Computed values

compound & symmetry & method & remark & result \\
\hline
SiAl7 & P4/mmm, #123 & optB86b-vdW & - & unit-cell volume 129.5 Å³; number of atoms in the cell 8 \\
Al2GaInN4 & P4mm, #99 & GGA-PBE & - & cell volume 85.28 Å³; number of atoms in the cell 8 \\
Li4Cs4PoTe3 & I4mm, #107 & GGA-PBEsol & - & cell volume V 827.0 Å³; number of atoms in the cell 24 \\
ZrI2 & Pmn2_1, #31 & r²SCAN+D3 & - & unit-cell volume (12 atoms) 386.5 Å³ \\
BiInLi2Cl6 & R-3, #148 & HSE06 & - & cell volume V (hexagonal axes, 30 atoms) 883.3 Å³ \\
Al2In2Te5S & Cm, #8 & r²SCAN+D3(BJ) & - & unit cell volume 617.5 Å³; number of formula units Z 2 \\
Ta2O5 & I4/mmm, #139 & MACE-MPA-0+D3(BJ) (machine-learned potential) & - & unit cell volume 263.4 Å³; number of atoms in the cell 14 \\
CuAlBr4 & I-4 & PET-MAD-S 1.6 (machine-learned potential) & - & cell volume V 354.1 Å³; number of formula units Z 2; volume per atom 29.51 Å³ \\
AlIn4Sb5 & Imm2, #44 & r²SCAN+D3(BJ) & - & unit-cell volume (20 atoms) 668.4 Å³ \\
AlZrHf & P6_3/mmc, #194 & GGA-PBEsol & - & cell volume (Z = 2) 117.8 Å³ \\
GaNi4Nb & P-1, #2 & PET-OMat-S (machine-learned potential) & - & cell volume V 75.29 Å³; number of atoms in the cell 6 \\
Ir6WNb & P-3m1, #164 & GGA-PBEsol & - & cell volume (Z = 2) 231.6 Å³; volume per atom 14.47 Å³ \\
InHgAsSe & R3m, #160 & r²SCAN+rVV10 & - & volume of the conventional unit cell (hexagonal axes, 12 atoms) 342.5 Å³ \\
Cu2AgSiS4 & I-42m, #121 & GGA-PBEsol & - & cell volume V (Z = 2) 291.0 Å³ \\
Al4PtCuTa2 & Cmmm, #65 & EAM (force field) & doubtful: it relaxed to a cell whose proportions differ from the given one's by over 8% & cell volume 257.0 Å³; number of formula units Z 2; volume per atom 16.06 Å³ \\
Cr3TlS5 & C2/m, #12 & r²SCAN+rVV10 & - & cell volume (Z = 4) 677.9 Å³ \\